Calculated properties

compound	symmetry	method	heat capacity at constant pressure at 300 K by r2SCAN [J/(mol K)]	experiment
Zr2BN	Cmcm, #63	r2SCAN+rVV10, quasi-harmonic to first order, at constant pressure	78.0	-
CaNaC2N	Cm, #8	r2SCAN, quasi-harmonic to first order, at constant pressure	93.0	-
LaPd3S4	Pm-3n	r2SCAN, quasi-harmonic to first order, at constant pressure, with the electrons' part, if any	186.4	-
Zn2Tm	Imma, #74	r2SCAN, quasi-harmonic to first order, at constant pressure, with the electrons' part, if any	75.0	-
Sn4Ni8ScTm3	Pmm2, #25	r2SCAN, quasi-harmonic to first order, at constant pressure, with the electrons' part, if any	395	-
ScHTe	P-6m2	r2SCAN, quasi-harmonic to first order, at constant pressure	57.0	-
LuBa2KSi2O8	C2/c, #15	r2SCAN, quasi-harmonic to first order, at constant pressure, with the electrons' part, if any	269	-
BeNa24Te7F12	P3m1, #156	r2SCAN, quasi-harmonic to first order, at constant pressure, with the electrons' part, if any	1056	-
Be2SiS4	I-42m, #121	r2SCAN, quasi-harmonic to first order, at constant pressure	135.8	-
Y6Bi2Se5S7	Pm	r2SCAN+D4, quasi-harmonic to first order, at constant pressure, with the electrons' part, if any	474	-
La4Gd2Pb2C	I4/mmm	r2SCAN+rVV10, quasi-harmonic to first order, at constant pressure	223.2	-
LBO (LiB3O5)	Pna21, #33	r2SCAN, quasi-harmonic to first order, at constant pressure, with the electrons' part, if any	117.9	heat capacity 126.5 J/(mol K) (single crystal, 298 K)